Calculated properties

At the r2SCAN+rVV10 level, CaSb6S8I4 (space group P-1) shows a Sb 5s electron count per atom (filled states) of 1.9, a band center ε_5s − E_VBM of occupied Sb states of -8.03 eV, a Sb 5p electron count per atom (filled states) of 2.4, a S 3p electron count per atom (filled states) of 4.6, a band center ε_3p − E_VBM of occupied S states of -2.53 eV and an I 5p electron count per atom (filled states) of 5.3.
At the r2SCAN+rVV10 level, ZrAt2 (space group P21/m, #11) shows a volume per atom of 34.8 Å^3/atom.
According to a learned potential, amorphous Al68Ta25Si7 oxide has a volumetric mass density of 4.389 g cm⁻³, a total atom concentration of 78.198 atoms/nm³ and an average cation CN of 4.699.
According to r2SCAN+rVV10, RuHBrCl6 (space group C2, #5) has a size of the H NMR quadrupolar coupling CQ of 0.042 MHz, a highest zero-field quadrupole resonance frequency of the H nuclei of 0.035 MHz, a main component Vzz of the EFG tensor at Br of 124 ×10²¹ V/m², a (Vxx − Vyy)/Vzz at the Br site of 0.00, a size of the Br NMR quadrupolar coupling CQ of 926 MHz and a highest zero-field quadrupole resonance frequency of the Br nuclei of 463 MHz.
According to r2SCAN-L, MgScPtRh (space group F-43m) has a formation energy per atom of -0.96 eV atom⁻¹.
According to DFT-r2SCAN, Sr3PtZn (space group P21/m) has a second-order elastic constant C44 of 14.5 GPa, a second-order elastic constant C55 of 8.9 GPa, a second-order elastic constant C66 of 13.9 GPa, a second-order elastic constant C15 of 9.6 GPa, a second-order elastic constant C25 of -4.0 GPa and a second-order elastic constant C35 of -1.5 GPa.
At the r2SCAN+rVV10 level, TlBSe4 (space group C2/c, #15) shows an in-plane electron effective mass of 0.45 m0, an electron DOS mass mde of 1.4 m0, an effective density of states in the conduction band at 300 K of 4e+19 cm^-3, an energy difference between the first and second conduction bands of 0.53 eV, an effective mass of a hole (m*h) of 1.1 m0 and a hole mass mh along the layers of 0.91 m0.
At the DFT-r2SCAN level, Cs2NaAsO4 (space group P21/m, #11) (calculated at 300 K) shows a phononic part of the thermal conductivity for heat flow along the crystallographic a axis of 0.85 W m⁻¹ K⁻¹, a κL along b of 0.91 W m⁻¹ K⁻¹ and a lattice thermal conductivity along the c axis of 0.76 W m⁻¹ K⁻¹.
At the DFT (LDA) level, a Fe atom occupying a vanadium lattice site in NbV2Ga2 (space group P4/mbm, #127) (1/12 substitution) shows an average DOS within approximately ±0.4 eV of the Fermi level of 0.700 states/eV per atom, a spin polarisation of the electronic states near the Fermi level of 2.41 %, a net spin magnetic moment per cell of 1.796 Bohr magnetons and a largest on-site spin moment of 1.634 Bohr magnetons.
At the r2SCAN+rVV10 level, In3Se4 (space group I-42m, #121) shows a magnetic moment of 0.00 Bohr magnetons per atom.
At the PET-MAD-S 1.6 (machine-learned potential) level, WTiSi2C4 (space group P3m1, #156) (remark: doubtful: the cell is unstable against strain in DFT) shows an elastic tensor component C44 of 75.69 GPa, a ν (Hill average) of 0.279, a longitudinal sound velocity vl (polycrystalline) of 7.461 km s⁻¹, an aggregate shear-wave velocity VS of 4.134 km s⁻¹ and a Debye temperature ΘD from the average sound velocity of 604.1 K.
According to DFT-r2SCAN, Pt5InSi (space group P4/mmm, #123) has a Pt-5d N(EF) per eV per Pt atom of 0.43, an In-5s N(EF) per eV per In atom of 0.13, an In-5p N(EF) per eV per In atom of 0.12 and a Si-3p N(EF) per eV per Si atom of 0.23.
According to r2SCAN+rVV10 with HSE06 band edges, a film of HgCdTe2(001) [P-4m2] [zincblende (100)] on SrZnO2(101) [Pnma] has an Ev(HgCdTe2) - Ev(SrZnO2) of 1.27 eV and an Ec(HgCdTe2) - Ec(SrZnO2) of -2.15 eV.
According to DFT-r2SCAN, Ca6Pt3Ag (space group P21/m, #11) has a Drude plasma frequency of 2.12 eV, an rms Fermi velocity ⟨v_F²⟩^(1/2) of 3.15 ×10⁵ m/s, a resistivity–mean free path product (ρλ) of 37.4 ×10⁻¹⁶ Ω m², a lowest free-carrier plasma energy of 1.73 eV, a maximum plasma frequency of 2.34 eV and a resistivity–mean free path product along the best axis of 30.7 ×10⁻¹⁶ Ω m².
At the PBEsol+D3 level, the (010) surface of Cd2HgSeTe2 (space group Cmc21) (3.9 Å film) shows a valence band maximum below the vacuum level of 5.44 eV.
According to DFT-r2SCAN, SrBiCuS3 (space group Cmcm, #63) has an energy above the convex hull of 17 meV atom⁻¹, an energy of cohesion of 3.86 eV atom⁻¹, a ρ_calc of 5.56 g cm⁻³ and a DFT+SOC formation energy of -0.989 eV atom⁻¹.
At the r2SCAN shifted to the HSE06 gap level, RbHgPdF6 (space group C2) shows a 589 nm refractive index for polarization 18° off the c-axis of 1.54, an index of refraction at 20° to the a-axis for a wavelength of 589 nm of 1.62 and a refractive index along the b axis at 589 nm of 1.63.
At the r2SCAN+rVV10 level, alpha-Bi4(P2Se6)3 shows an electron effective mass m* of 0.80 m0.
According to DFT-r2SCAN, InGa5AlAs7 (space group R3m, #160) has a lowest optical phonon frequency at Γ (imaginary shown as negative) of 32.75 cm⁻¹.
At the DFT-r2SCAN level, V6Mo5Pd (space group Immm, #71) shows an ε2^inter(3 eV) of 24 and an ε2^inter(5 eV) of 12.
At the DFT-r2SCAN level, clinopyroxene MgGeO3 (space group C2/c, #15) shows a one-dimensional rms displacement of Mg atoms at 298 K of 0.073 Å, a one-dimensional rms displacement of Ge atoms at 298 K of 0.061 Å and a one-dimensional rms displacement of O atoms at 298 K of 0.075 Å.
At the r2SCAN+U level, GaCrVO6 (space group P42nm) shows a Curie point temperature of 43 K, a mean-field ordering temperature of 59 K, a Weiss constant θ of 59 K, a magnon bandwidth W of 27 meV, a spin wave stiffness parameter Dsw of 55 meV Å² and a micromagnetic exchange constant of 0.51 pJ/m.
At the PET-MAD-S 1.6 (machine-learned potential) level, BaSiF6 (space group R-3m) (+2% uniaxial strain along [0001]) shows a lowest optical phonon frequency at Γ (imaginary shown as negative) of -44.84 cm⁻¹.
At the DFT-r2SCAN level, MnCoGe2 (space group P6/mmm, #191) shows a theoretical bandgap of 0.00 eV.